Simulation summary

DFT-r2SCAN run on Cu2WO6 (#70) finished: formation energy from the elements = -1.17 eV atom⁻¹
DFT-HSE06 run on TaCl4F (#82) finished: calculated Eg^dir = 4.35 eV, calculated Eg (with SOC) = 4.25 eV, calculated minimum vertical band gap in the presence of SOC = 4.25 eV
optB86b-vdW run on MnAlB (#65) (remark: doubtful: it includes the strain energy of another functional's geometry) finished: formation energy from the elements = -0.40 eV atom⁻¹
AM05 run on Cd5Sn3 (P4/mmm) (remark: doubtful: it includes the strain energy of another functional's geometry) finished: formation energy from the elements = 0.04 eV atom⁻¹
DFT-r2SCAN run on Sc2CuAu (#123) finished: formation energy from the elements = -0.56 eV atom⁻¹
DFT-r2SCAN run on Mg2Pd4AuTe (#166) finished: formation energy from the elements = -0.50 eV atom⁻¹
DFT-PBEsol run on Ba2LiAg3Ge4 (#115) finished: R at 589 nm = 53.47 %, refractive index at 589 nm = 1.567, imaginary part of the refractive index at 589 nm = 2.623, refractive index at 193 nm = 1.062, imaginary part of the refractive index at 193 nm = 1.695
DFT-r2SCAN run on Fe2Al (#63) finished: width of the photon-energy range with hyperbolic dispersion = 0.00 eV, mean interband ε″ (800–2500 nm) = 36
r2SCAN with HSE06 band edges run on YBiO4 (P2/c), interstitial Y, in equilibrium with the phases into which the crystal would decompose finished: defect formation energy ΔHD,q (q = +3, EF = EV) = -1.08 eV, defect formation energy ΔHD,q (q = +1, EF = EV) = 2.84 eV
DFT-r2SCAN run on Ba2ScBiN6 (#123), ε_[110] = +1.6%, uniaxial finished: a = 4.348 Å, cell length c = 8.564 Å, ρ_calc = 6.285 g/cc, avg. NN distance rNN = 2.326 Å, minimum first-shell coordination distance d_min of Sc = 2.124 Å, distance from Sc to its farthest first-shell neighbor = 2.174 Å
r2SCAN+rVV10 shifted to the HSE06 gap run on PSe (#12) finished: RI at 589 nm (vibration direction 41° from a) = 2.77, refractive index at 46° from [001] at a wavelength of 589 nm = 3.45, refractive index along the b axis at 589 nm = 3.53
r2SCAN+rVV10 shifted to the HSE06 gap run on Cs3TbTm2Se6 (#12) finished: refractive index at 589 nm normal to the ab plane = 2.36, refractive index along the b axis at 589 nm = 2.45, refractive index n along [100] at λ = 589 nm = 2.45